Calculations on Ca4HfN4 (P-1) with r2SCAN yield an electrons per atom (filled shells, Hf 5d) of 2.4, a band centre from the valence band top (filled shells, Hf 5d) of -1.83 eV, an electrons per atom (filled shells, N 2p) of 4.6 and a band centre from the valence band top (filled shells, N 2p) of -1.24 eV.

Calculations on B2 HoMg with r2SCAN yield an electrons per atom (filled shells, Ho 5d) of 2.5 and a band centre from the Fermi level (filled shells, Ho 5d) of -1.13 eV.

With r2SCAN+U, we obtain for Cd2Cs3CuF9 (C2/m) an electrons per atom (filled shells, F 2p) of 5.8 and a band centre from the valence band top (filled shells, F 2p) of -2.18 eV.

Calculations on YInAl2 (P4/mmm) with r2SCAN yield an electrons per atom (filled shells, Y 4d) of 2.6, a band centre from the Fermi level (filled shells, Y 4d) of -2.44 eV, an electrons per atom (filled shells, In 5s) of 1.0, a band centre from the Fermi level (filled shells, In 5s) of -6.16 eV, an electrons per atom (filled shells, In 5p) of 2.0 and a band centre from the Fermi level (filled shells, In 5p) of -3.41 eV.

With r2SCAN+U, we obtain for F6K3Np (P21/c) an electrons per atom (filled shells, K 3p) of 6.0, a band centre from the valence band top (filled shells, K 3p) of -14.36 eV, an electrons per atom (filled shells, Np 6d) of 0.9, a band centre from the valence band top (filled shells, Np 6d) of -6.17 eV, an electrons per atom (filled shells, Np 5f) of 4.2 and a band centre from the valence band top (filled shells, Np 5f) of -0.25 eV.

Calculations on KSb2Se6Tl3 (C2/m) with r2SCAN+rVV10 yield an electrons per atom (filled shells, K 3p) of 6.0, a band centre from the valence band top (filled shells, K 3p) of -14.12 eV, an electrons per atom (filled shells, Tl 6s) of 1.7, a band centre from the valence band top (filled shells, Tl 6s) of -5.38 eV, an electrons per atom (filled shells, Tl 6p) of 1.2 and an electrons per atom (filled shells, Sb 5s) of 1.9.

With r2SCAN, we obtain for In2Sc9Zr (P4/mmm) an electrons per atom (filled shells, Sc 3d) of 1.8, a band centre from the Fermi level (filled shells, Sc 3d) of -1.00 eV, an electrons per atom (filled shells, Zr 4d) of 3.4, a band centre from the Fermi level (filled shells, Zr 4d) of -0.93 eV, an electrons per atom (filled shells, In 5s) of 1.3 and a band centre from the Fermi level (filled shells, In 5s) of -5.84 eV.

With r2SCAN+rVV10, we obtain for Hf(SO4)2·4H2O (Fddd) an electrons per atom (filled shells, Hf 5d) of 1.7, a band centre from the valence band top (filled shells, Hf 5d) of -4.86 eV, an electrons per atom (filled shells, H 1s) of 0.4, a band centre from the valence band top (filled shells, H 1s) of -7.12 eV, an electrons per atom (filled shells, S 3p) of 1.2 and a band centre from the valence band top (filled shells, S 3p) of -6.12 eV.

With r2SCAN+U, we obtain for CKNpO5 (P63/mmc) an electrons per atom (filled shells, C 2p) of 1.4, a band centre from the valence band top (filled shells, C 2p) of -7.48 eV, an electrons per atom (filled shells, O 2p) of 4.5 and a band centre from the valence band top (filled shells, O 2p) of -4.01 eV.

With r2SCAN+rVV10, we obtain for AgBa4I5 (Immm) an electrons per atom (filled shells, Ag 4d) of 9.9, a band centre from the Fermi level (filled shells, Ag 4d) of -5.06 eV, an electrons per atom (filled shells, Ba 5p) of 6.0, a band centre from the Fermi level (filled shells, Ba 5p) of -15.17 eV, an electrons per atom (filled shells, I 5p) of 5.7 and a band centre from the Fermi level (filled shells, I 5p) of -4.65 eV.

Calculations on O'3-sodium nickelate with r2SCAN+U yield an electrons per atom (filled shells, Ni 3d) of 8.1, a band centre from the valence band top (filled shells, Ni 3d) of -3.52 eV, an electrons per atom (filled shells, O 2p) of 5.1 and a band centre from the valence band top (filled shells, O 2p) of -3.10 eV.

With r2SCAN+U, we obtain for BiNiO6Sr2 (I4/m) an electrons per atom (filled shells, O 2p) of 5.1 and a band centre from the valence band top (filled shells, O 2p) of -2.32 eV.

With r2SCAN, we obtain for Th3B2C3 (P2/m) an electrons per atom (filled shells, Th 6d) of 2.3, an electrons per atom (filled shells, Th 5f) of 0.5, a band centre from the Fermi level (filled shells, Th 5f) of -1.89 eV, an electrons per atom (filled shells, B 2p) of 2.3, an electrons per atom (filled shells, C 2p) of 3.2 and a band centre from the Fermi level (filled shells, C 2p) of -2.47 eV.

With r2SCAN, we obtain for CaGa2Pd2Sc (P-3m1) an electrons per atom (filled shells, Sc 3d) of 1.8, a band centre from the Fermi level (filled shells, Sc 3d) of -2.14 eV, an electrons per atom (filled shells, Pd 4d) of 9.3, a band centre from the Fermi level (filled shells, Pd 4d) of -3.33 eV, an electrons per atom (filled shells, Ga 4s) of 1.4 and a band centre from the Fermi level (filled shells, Ga 4s) of -6.31 eV.

Calculations on Zr3RhPt2Zn3 (P-62m) with r2SCAN yield an electrons per atom (filled shells, Zn 3d) of 9.9 and a band centre from the Fermi level (filled shells, Zn 3d) of -7.26 eV.

Calculations on ordered BaGa3.5Al0.5 (P-4m2) with r2SCAN yield an electrons per atom (filled shells, Al 3p) of 2.1 and a band centre from the Fermi level (filled shells, Al 3p) of -3.51 eV.